formula; symmetry; case; functional; result
Mg3Se2S; Cc; at 300 K; r2SCAN+rVV10; "median mean free path of heat carriers 130 nm; κ-weighted median phonon speed 2.7 km/s; median heat-carrier lifetime 45 ps"
(110) Tl2Se5 surface; C2/m, No. 12; 12.3 Å thick film; HSE06; theoretical direct band gap 1.528 eV